crystal & symmetry & system & method & remark & result \\
\hline
Au2PtY & Cmcm & - & DFT (r2SCAN) & - & N(EF) 0.32 per eV per atom \\
Cu2ZnIn2S5 & Cm & Cu on Zn's site, in the growth that favours it most & r2SCAN with HSE06 band edges & - & defect formation energy with EF halfway between the VBM and CBM -0.04 eV \\
Mo2ZrO8 & C2/m & uniaxial strain ε = +1.6% along [001] & HSE06+BSE & - & ground-state direct-exciton binding energy 0.891 eV; energy of the first bright exciton 3.628 eV; real part of the complex refractive index at 589 nm with excitonic effects 2.242 \\
CdSeO4·H2O & P21/c & T = 300 K & DFT (r2SCAN) & - & wavenumber below which modes carry 50% of the heat in a polycrystal with 100 nm grains 39 cm^-1; wavenumber below which modes carry 90% of the heat in a polycrystal with 100 nm grains 102 cm^-1 \\
NbVO5 & P4/nmm & - & r2SCAN+D3(BJ) & doubtful & effective mass of electrons 1.57 m₀ \\
double perovskite MgCa2TeO6 & - & - & r2SCAN shifted to the HSE06 gap & - & long-wavelength limit of the optical refractive index n∞ 1.83; ε_inf 3.34; real part of the complex refractive index at 589 nm 1.85; double refraction at long wavelengths 0.013; refractive-index anisotropy at 589 nm 0.013; Abbe coefficient 50 \\
IrBa2O6 & P63mc & - & DFT (r2SCAN) & without LO-TO splitting & highest optical phonon frequency at Γ 747 cm^-1 \\
In2(N2H6)F8·2H2O & P-1 & - & r2SCAN+rVV10 & - & Pugh ratio (K/G) 2.52; longitudinal sound velocity 4.94 km s⁻¹; shear-wave speed cs 2.52 km s⁻¹; mean sound velocity vm 2.82 km s⁻¹; Debye temperature 401 K; κL,min 1.3 W m-1 K-1 \\
GaCuDy2 & P4/mmm & - & DFT (PBEsol) & not the ground state & average volume per atom 21.0 Å^3/atom \\
NiNd2O4 & P42/ncm & - & r2SCAN+U & - & bulk modulus K 147 GPa \\
KTl2RuBr8 & P2/m & - & r2SCAN+rVV10 & - & plasma energy ħω_p 1.46 eV; RMS Fermi velocity 2.02 ×10⁵ m/s; ρλ 49.3 ×10⁻¹⁶ Ω m²; minimum plasma frequency 1.22 eV; maximum plasma frequency 1.86 eV; ρλ along the most favorable axis 32.6 ×10⁻¹⁶ Ω m² \\
HgCu2SiTeS3 & Cm & - & DFT (r2SCAN) & - & root-mean-square displacement of sulfur atoms along a at 298 K 0.099 Å; u_rms,∥c(S, 298 K) 0.100 Å \\
BaSrCaFeO6 & F-43m & - & r2SCAN+U & - & magnitude of the O quadrupole coupling constant 3.84 MHz; O NQR frequency ν_NQR (highest line) 1.13 MHz \\
AlCu2BS4 & I-4 & - & DFT (r2SCAN) & - & rms displacement of Cu along one axis at 0 K 5.0 pm; rms displacement of Cu along one axis at 300 K 10.8 pm \\
V3Nb3Sb2 & Pmm2 & - & DFT (r2SCAN) & - & calculated SOC-corrected band gap 0.00 eV \\
PdMnSi & P-62m & - & DFT (r2SCAN) & - & elastic constant C11 239 GPa; elastic constant C12 99.8 GPa; elastic constant C13 107 GPa; elastic constant C33 187 GPa; elastic constant C44 80.0 GPa \\